Simulation summary

r2SCAN meta-GGA predicts that VAsO4 (space group P21/c) has a unit cell volume of 278.2 Å³, a number of formula units Z of 4 and a volume per atom of 11.59 Å³.
MACE-MPA-0 (machine-learned potential) predicts that HfZr3N4 (space group P-3m1) has a unit cell volume of 193.8 Å³ and a number of formula units Z of 2.
DFT (PBEsol) gives Nb3AsP2 (space group P-6m2) a unit cell volume of 96.51 Å³ and a number of atoms in the cell of 6.
r²SCAN+D3(BJ)-ATM gives Sr3Al2SnGe (space group Imm2) a unit cell volume (14 atoms) of 416.0 Å³ and a volume per atom of 29.72 Å³.
vdW-DF3-opt1 predicts that Ru2CoAl4 (space group R-3m) has a unit cell volume (hexagonal axes, 21 atoms) of 298.5 Å³.
PBE+D3(BJ) gives In4TeSeS2 (space group P3m1) a unit cell volume of 232.2 Å³ and a number of formula units Z of 1.
r²SCAN+D4 gives CaMg (space group Pnma) a unit cell volume (Z = 4) of 244.5 Å³.
r2SCAN meta-GGA gives Zr4Rh7Si6 (space group Im-3m) a unit cell volume (Z = 2) of 518.8 Å³ and a volume per atom of 15.26 Å³.
DFT (PBEsol) predicts that NbMoN2 (space group Cm) has a unit cell volume of 244.1 Å³ and a number of formula units Z of 6.
r2SCAN meta-GGA predicts that RbK2IrO2 (space group Pnnm) has a unit cell volume of 281.2 Å³, a number of formula units Z of 2 and a volume per atom of 23.43 Å³.
r2SCAN meta-GGA gives Cd3Mg2SeTe4 (space group I-4m2) a unit cell volume of 660.1 Å³ and a number of atoms in the cell of 20.
r2SCAN meta-GGA gives antifluorite Be2B (space group Fm-3m) a unit cell volume (12 atoms) of 95.52 Å³.